First-principles data

PaEuAs<sub>2</sub> (space group R-3m) / r2SCAN+rVV10 / states at the Fermi level per eV per atom of its element (Eu 5d) 0.32 / states at the Fermi level per eV per atom of its element (Eu 4f) 0.58 / states at the Fermi level per eV per atom of its element (Pa 6d) 0.32 / states at the Fermi level per eV per atom of its element (Pa 5f) 2.36 / states at the Fermi level per eV per atom of its element (As 4s) 0.002 / states at the Fermi level per eV per atom of its element (As 4p) 0.044
Rh<sub>5</sub>Ni<sub>5</sub>Fe<sub>2</sub> (space group C2/m) / r2SCAN meta-GGA / states at the Fermi level per eV per atom of its element (Fe 3d) 0.44 / states at the Fermi level per eV per atom of its element (Ni 3d) 0.74 / states at the Fermi level per eV per atom of its element (Rh 4d) 0.83
La<sub>6</sub>Sb<sub>5</sub>S (space group C2/m) / r2SCAN+rVV10 / states at the Fermi level per eV per atom of its element (La 5d) 0.34 / states at the Fermi level per eV per atom of its element (La 4f) 0.044 / states at the Fermi level per eV per atom of its element (Sb 5s) 0.001 / states at the Fermi level per eV per atom of its element (Sb 5p) 0.064 / states at the Fermi level per eV per atom of its element (S 3p) 0.028
Mn2AuI8 (space group C2/m) / r2SCAN+U+rVV10 / states at the Fermi level per eV per atom of its element (Mn 3d) 0.12 / states at the Fermi level per eV per atom of its element (Au 5d) 0.014 / states at the Fermi level per eV per atom of its element (I 5p) 0.23
Sr2MgZn3Si4 (space group P-4m2) / r2SCAN meta-GGA / states at the Fermi level per eV per atom of its element (Sr 4d) 0.13 / states at the Fermi level per eV per atom of its element (Zn 3d) 0.013 / states at the Fermi level per eV per atom of its element (Si 3p) 0.35
Ni<sub>2</sub>La<sub>2</sub>Si (space group Immm) / r2SCAN meta-GGA / states at the Fermi level per eV per atom of its element (La 5d) 0.76 / states at the Fermi level per eV per atom of its element (La 4f) 0.078 / states at the Fermi level per eV per atom of its element (Ni 3d) 0.33 / states at the Fermi level per eV per atom of its element (Si 3p) 0.37
PdRhMgGe (space group F-43m) / r2SCAN meta-GGA / states at the Fermi level per eV per atom of its element (Rh 4d) 1.09 / states at the Fermi level per eV per atom of its element (Pd 4d) 0.43 / states at the Fermi level per eV per atom of its element (Ge 4s) 0.089 / states at the Fermi level per eV per atom of its element (Ge 4p) 0.63
RhPdSn2 (space group Pmc21) / r2SCAN meta-GGA / states at the Fermi level per eV per atom of its element (Rh 4d) 0.36 / states at the Fermi level per eV per atom of its element (Pd 4d) 0.14 / states at the Fermi level per eV per atom of its element (Sn 5s) 0.050 / states at the Fermi level per eV per atom of its element (Sn 5p) 0.29
Ni2RhInB (space group P4/mmm) / r2SCAN meta-GGA / states at the Fermi level per eV per atom of its element (Ni 3d) 0.71 / states at the Fermi level per eV per atom of its element (Rh 4d) 0.73 / states at the Fermi level per eV per atom of its element (In 5s) 0.022 / states at the Fermi level per eV per atom of its element (In 5p) 0.41 / states at the Fermi level per eV per atom of its element (B 2p) 0.30
ZrH<sub>2</sub>Cl<sub>3</sub> (space group P6<sub>3</sub>/mmc) / r2SCAN+rVV10 / states at the Fermi level per eV per atom of its element (Zr 4d) 0.32 / states at the Fermi level per eV per atom of its element (H 1s) 0.00 / states at the Fermi level per eV per atom of its element (Cl 3p) 0.024
GaMg<sub>2</sub>LaGe (space group I4mm) / r2SCAN meta-GGA / states at the Fermi level per eV per atom of its element (La 5d) 0.80 / states at the Fermi level per eV per atom of its element (La 4f) 0.099 / states at the Fermi level per eV per atom of its element (Ga 4s) 0.070 / states at the Fermi level per eV per atom of its element (Ga 4p) 0.42 / states at the Fermi level per eV per atom of its element (Ge 4s) 0.048 / states at the Fermi level per eV per atom of its element (Ge 4p) 0.23
Au<sub>2</sub>PtPd (space group R3m) / r2SCAN meta-GGA / states at the Fermi level per eV per atom of its element (Pd 4d) 0.85 / states at the Fermi level per eV per atom of its element (Pt 5d) 0.66 / states at the Fermi level per eV per atom of its element (Au 5d) 0.087